DFT results

Within r2SCAN meta-GGA, the SrPdSi (100) surface [P213] (top layer Pd, then Sr) is found to have a surface energy of 1.14 J/m².

Within r²SCAN+rVV10, non-crystalline Ta0.4Ba0.31Ti0.17Ge0.12O1.89 (remark: a learned potential made the glass) is found to have a density of 6.15 g/cm³.

Within r2SCAN meta-GGA, LaMnNP [P4/nmm] (remark: doubtful) is found to have a shear modulus (Hill average) of 96.42 GPa, a Young's modulus (Hill average) of 240.8 GPa, an elastic constant C11 of 259.1 GPa, an elastic constant C12 of 126.2 GPa, an elastic constant C13 of 86.75 GPa and an elastic constant C33 of 320.4 GPa.

Cu2ZnTiS2Se2 [Fmm2] was studied in DFT-LDA, where its lowest optical phonon at the zone centre (negative if imaginary) equals 45.66 cm⁻¹.

Within r2SCAN meta-GGA, V2PtC [R-3m] is found to have a colour CIELAB (L*) of 82, a colour CIELAB (a*) of 5, a colour CIELAB (b*) of 4 and a colour CIELAB (C*) of 6.

Within r2SCAN meta-GGA, Rb2TiSi3O9 [P63/m] (at 300 K) is found to have a median free path (heat carriers) of 5.4 nm, a median speed (heat carriers) of 2.7 km/s and a median lifetime (heat carriers) of 3.3 ps.

Within r2SCAN meta-GGA, the Ti2Mo6Al (110) surface [C2/m] (thickness t = 8.3 Å) is found to have a mean distance to the nearest neighbour of 2.540 Å, a distance between the film's outermost nuclei of 7.487 Å and a shortest distance between two atoms of 2.424 Å.

the rhombohedral LaAlO3(10-14)/trigonal Si3N4(10-10) interface was studied in r²SCAN+rVV10 with HSE06 band edges, where its valence offset (film less substrate) equals -1.95 eV and its conduction offset (film less substrate) equals -2.85 eV.

Within r2SCAN meta-GGA, Fe3Ir [P2/m] is found to have a states at the Fermi level of 0.36 per eV per atom.

Within HSE06 hybrid DFT, FeCrO2Cl2 [Pmm2] is found to have a calculated least direct gap of 2.74 eV.

Within r2SCAN meta-GGA, HfTiCSe [P-3m1] is found to have a calculated band gap with spin-orbit coupling of 0.00 eV.

The (0001) surface of μ-Nb6Fe7 [R-3m] was studied in r2SCAN meta-GGA, where its adsorption energy of COOH by r2SCAN equals -2.92 eV, its adsorption energy of HCOO by r2SCAN equals -4.14 eV and its adsorption energy of COOH less that of HCOO by r2SCAN equals 1.225 eV.

Cu2CdGeTe2Se2 [Fmm2] was studied in HSE06 hybrid DFT, where its calculated least direct gap equals 0.62 eV, its calculated band gap with spin-orbit coupling equals 0.50 eV and its calculated least direct gap with spin-orbit coupling equals 0.50 eV.

Within r2SCAN meta-GGA, TbYSi2O7 [C2] is found to have a mean electron mass of 0.55 electron masses.

the Ta2C/4H-SiC(000-1) contact was studied in r²SCAN with HSE06 band edges (remark: this method failed its lab check), where its electron barrier equals 0.19 eV and its hole barrier equals 2.94 eV.

HfCu2Zn [P63/mmc] was studied in r2SCAN meta-GGA, where its states at Fermi level with spin-orbit coupling equals 0.47 per eV per atom and its cohesive energy with spin-orbit coupling equals 4.03 eV/atom.

Within r2SCAN meta-GGA, Hf6ZnIn [P4/mmm] is found to have a calculated band gap of 0.00 eV.

Within r²SCAN+rVV10, Cs4HBr2Cl [P2/m] is found to have an energy above hull of 46 meV/atom, a cohesive energy of 2.86 eV/atom and a density of 3.59 g/cm³.

CsPbPO4 [Pnma] was studied in r2SCAN meta-GGA, where its rms displacement along one axis at 298 K (Cs) equals 0.145 Å, its rms displacement along one axis at 298 K (Pb) equals 0.131 Å, its rms displacement along one axis at 298 K (P) equals 0.117 Å and its rms displacement along one axis at 298 K (O) equals 0.152 Å.

Within r2SCAN meta-GGA, the Sc2NiGe (11-2) surface [P21/m] (NM calculation) is found to have a work function of 3.83 eV.

Within r2SCAN meta-GGA, V4CoIr3 [I4/mmm] is found to have a nearest neighbours (V–Co) of 2.60 Å and a nearest neighbours (V–Ir) of 2.60 Å.

Within r2SCAN meta-GGA, Ba2Sr2Li3AgAs4 [Imm2] is found to have a longitudinal speed of sound in a polycrystal of 4.283 km/s, a transverse speed of sound in a polycrystal of 2.623 km/s and an elastic Debye temperature of 291.9 K.

Within r2SCAN meta-GGA, Ca2Cu3Si [P63/mmc] is found to have a plasma frequency of 3.67 eV, a rms Fermi velocity of 4.59 ×10⁵ m/s, a resistivity times mean free path of 18.4 ×10⁻¹⁶ Ω m², a lowest plasma frequency of 3.63 eV, a highest plasma frequency of 3.77 eV and a resistivity times mean free path along best axis of 15.6 ×10⁻¹⁶ Ω m².

IrPdZn6 [Pmm2] was studied in r2SCAN meta-GGA, where its calculated band gap with spin-orbit coupling equals 0.00 eV.

Ti vacancy in TiGeTe6 [C2/m] was studied in r²SCAN+rVV10 with HSE06 band edges (remark: further charges may be stable), where its transition level above valence band (-2/-4) equals 0.53 eV and its transition level below conduction band (-2/-4) equals 0.03 eV.

Within r2SCAN meta-GGA, SrBe2H6 [C2/m] is found to have an electron density of states mass of 0.46 m_e, an effective density of conduction states at 300 K of 7.9e+18 per cm³, a distance to the next conduction band of 1.54 eV, a hole mass of 1.1 m_e, a hole density of states mass of 3.2 m_e and an effective density of valence states at 300 K of 1.4e+20 per cm³.

Na4AgAt5 [R-3m] was studied in r²SCAN+rVV10, where its electrons per atom (filled shells, Ag 4d) equals 10, its band centre from the valence band top (filled shells, Ag 4d) equals -2.78 eV, its electrons per atom (filled shells, At 6p) equals 5.6 and its band centre from the valence band top (filled shells, At 6p) equals -1.60 eV.

Within TASK, ordered Cd0.8Mg0.2Te [R3m] is found to have a hole mass (harmonic mean over directions) of 0.342 m_e.

La5CuZn4 [P4/mmm] was studied in r2SCAN meta-GGA, where its electrons per atom (filled shells, La 5d) equals 2.6, its band centre from the Fermi level (filled shells, La 5d) equals -1.63 eV, its electrons per atom (filled shells, La 4f) equals 0.2, its band centre from the Fermi level (filled shells, La 4f) equals -1.03 eV, its electrons per atom (filled shells, Cu 3d) equals 9.7 and its band centre from the Fermi level (filled shells, Cu 3d) equals -2.99 eV.

Ru4NiAl5 [C2/m] (at the lattice parameters of Ru4NiSi5) was studied in DFT-LDA, where its calculated band gap equals 0.00 eV.

the Ba3Ag4Au2 (010) surface [C2/m] (top layer Ba3Ag4Au2, then Ba3Ag4Au2) was studied in r2SCAN meta-GGA, where its work function equals 2.96 eV.

TiAg [Pm-3m] was studied in GGA-PBEsol (remark: doubtful), where its net moment equals 0.49 μB per atom.